First-principles data

When trigonal KFeCr2O8 (No. 147) is calculated with r²SCAN+U, the cell volume (12 atoms) is 175.0 Å³.